DFT results

crystal; space group; case; theory; remark; result
L12 FePd3; #221; -; r2SCAN meta-GGA; -; "one-dimensional rms displacement of Fe atoms at 298 K 0.077 Å; one-dimensional rms displacement of Pd atoms at 298 K 0.078 Å"
SnHgS2 (001) surface; #2; 9.2 Å thick film; HSEsol; -; surface electron affinity χ 5.76 eV
Zr2MnZn3; #166; -; r2SCAN meta-GGA; -; "zirconium 4d density of states at the Fermi energy per eV per zirconium atom 1.60; manganese 3d density of states at the Fermi energy per eV per manganese atom 0.58; zinc 3d density of states at the Fermi energy per eV per zinc atom 0.018"
ordered ZnSe0.5Te0.5; #156; -; DFT (PBEsol); -; θ_D from the mean sound velocity 241.1 K
BaRhGa2; #63; -; r2SCAN meta-GGA; -; "V_zz(Ba) -11.4 ×10²¹ V/m²; electric field gradient asymmetry η at the barium nucleus 0.72; Ba NQCC (absolute value) 64.9 MHz; highest nuclear quadrupole resonance frequency of barium 35.1 MHz; V_zz(Rh) 8.36 ×10²¹ V/m²; electric field gradient asymmetry η at the rhodium nucleus 0.16"
La2SiBr2; #164; -; r²SCAN+rVV10 shifted to the HSE06 gap; -; "computed absorption onset energy minus bandgap 0.13 eV; absorption threshold for vertical transitions at α = 10 μm⁻¹ 0.84 eV; direct absorption coefficient at 589 nm 29 per μm; ideal PCE at 0.5 μm absorber thickness (direct transitions only) 18.0 %"
CaGa2O4 (calcium gallate); #227; -; r2SCAN meta-GGA; -; ΔE_f -2.37 eV per atom
WRh3; #194; -; r2SCAN meta-GGA; -; computed E_gap 0.00 eV
Nd2Al3Ge4; #64; -; r2SCAN meta-GGA; -; bulk modulus 78 GPa
SbAsSe3; P21/c; light: 638, lifetime: 1, gap: HSE06, bands: semilocal, electron mobility: 45, hole mobility: 70, shift: -0.06; a photovoltaic cell's simulation (drift-diffusion from r²SCAN+rVV10 and HSE06, with an input set by hand); with an input set by hand; "laser power converter efficiency at a wavelength of 638 nm 26.3 %; V_oc under 638 nm laser irradiation 1.00 V; zero-bias spectral responsivity (SR) at a laser wavelength of 638 nm 422 mA/W; fill factor (FF) under a 638 nm laser 62 %"
CeTa2VO8; #12; -; r²SCAN+U; -; "absolute local spin moment on Ce including SOC 0.80 μ_B; absolute local spin moment on V including SOC 1.61 μ_B; net spin magnetic moment including spin–orbit interaction 2.99 μB per formula unit"
CaSc2TiO6; #146; -; r2SCAN meta-GGA; -; "electron effective mass m_n* (density of states) 23 m_0; effective DOS N_c (T = 300 K) 2.8e+21 per cm³; energy of the next conduction band above the lowest one 0.01 eV; hole mass 3.0 m_0; m_h* (DOS) 7.4 m_0; N_v at 300 K 5e+20 per cm³"
Sr2Au4ZnGe3; P-4m2; -; r2SCAN meta-GGA; -; "L* value 81; color coordinate a* -6; CIELAB b* 3; chroma (C*_ab) 7"
Cr3S4; #148; -; PBEsol+DMFT; -; "largest persistent d-electron local moment in the paramagnet 0.391 μ_B; maximum short-time (τ = 0) d-shell moment 2.009 μ_B; QP mass enhancement 1.340"
K2Na4Fe2O5; #136; -; r²SCAN+U; -; computed E_g (direct) 2.47 eV
SnP2S6; #146; absolute temperature 300 K; r²SCAN+rVV10; -; "κ_L ∥ a (within one 100 nm grain) 4.1 W m⁻¹ K⁻¹; lattice thermal conductivity along the b axis within a single 100 nm grain 4.1 W m⁻¹ K⁻¹; c-axis κ_ph within one 100 nm crystallite 0.82 W m⁻¹ K⁻¹"